{"formula": "CaNiO3", "sg": "P63mc, hexagonal", "xc": "GW (G0W0 from r2SCAN)", "quasiparticle weight at the valence band maximum": 0.68, "renormalisation factor Z at the conduction-band minimum": 0.69}